DFT results

3R-NbSe2 (R3m), +1% biaxial strain in the (0001) plane by rVV10 => lowest q = 0 optical phonon frequency ν$_{opt}$ (minus sign if imaginary) 121.1 1/cm
BaCu$_2$Ni (No. 160) by PET-OMat-S (machine-learned potential) => lowest q = 0 optical phonon frequency ν$_{opt}$ (minus sign if imaginary) 47.40 1/cm
LaHS$_2$ (No. 11), -2% [100] uniaxial strain by r2SCAN => lowest q = 0 optical phonon frequency ν$_{opt}$ (minus sign if imaginary) 69.98 1/cm
monoclinic fergusonite lutetium orthoniobate, +2.4% strain along [100], no Poisson relaxation by PBEsol => lowest q = 0 optical phonon frequency ν$_{opt}$ (minus sign if imaginary) 104.8 1/cm, mean high-frequency relative permittivity 5.007, directionally averaged long-wavelength refractive index 2.238
TiAgCu$_4$ (No. 216), shear strain of +4.5% between the [001] and [110] directions by EAM (force field) => lowest q = 0 optical phonon frequency ν$_{opt}$ (minus sign if imaginary) 48.07 1/cm
stannite-type copper zinc tin selenide by vdW-DF-C09 => lowest q = 0 optical phonon frequency ν$_{opt}$ (minus sign if imaginary) 51.31 1/cm
ordered Sc$_{0.625}$Ga$_{0.375}$N (No. 99) by r2SCAN => lowest q = 0 optical phonon frequency ν$_{opt}$ (minus sign if imaginary) -83.46 1/cm
KClF$_6$ (No. 148) by r2SCAN (remark: doubtful: two programs disagree under PBEsol) => lowest q = 0 optical phonon frequency ν$_{opt}$ (minus sign if imaginary) 65.52 1/cm